Calculated properties

According to rVV10, Al3CoY3Si2 [P-62m] has a unit cell volume of 170.8 Å³, a number of atoms in the cell of 9 and a volume per atom of 18.98 Å³.
At the rVV10 level, SnPbBr4 [P4/nmm] shows a unit cell volume of 374.7 Å³ and a number of atoms in the cell of 12.
According to DFT-PBEsol, Co8BN [P-42m] has a unit cell volume (10 atoms) of 102.3 Å³ and a volume per atom of 10.23 Å³.
At the r²SCAN+rVV10 level, GeSiS3 [P2_1/c] shows a unit cell volume (Z = 4) of 462.6 Å³.
According to DFT (LDA), TlNp3 [Pm-3m] (remark: doubtful) has a unit cell volume (Z = 1) of 82.11 Å³.
At the DFT-PBEsol level, ZnNa2SiTe4 [I-4] shows a unit cell volume of 506.6 Å³ and a number of atoms in the cell of 16.
According to DFT-r2SCAN, Li4CdN2 [R-3m] has a unit cell volume (hexagonal axes) of 230.0 Å³, a number of formula units Z of 3 and a volume per atom of 10.95 Å³.
According to optB86b-vdW, Sb4Te3Se3 [R3m] has a unit cell volume (hexagonal axes) of 896.4 Å³ and a number of formula units Z of 3.